Computed values

β-MgAgSb ((100) in-plane biaxial strain of +2.25%, no out-of-plane cell relaxation) was studied in r2SCAN, where its frequency of the lowest Γ-point optical mode (negative values denote imaginary frequencies) equals 29.19 1/cm.